DFT results

Compound  Symmetry  Functional  Refractive index in the long-wavelength limit  Optical dielectric constant  RI at 589 nm  E_onset (direct absorption, α = 1/μm) [eV]  Calculated absorption threshold measured from the band-gap energy [eV]  E_onset (direct absorption, α = 10/μm) [eV]
Au3Po4Ta  No. 215  r2SCAN+rVV10 shifted to the HSE06 gap  3.54  12.6  4.64  1.22  0.22  1.73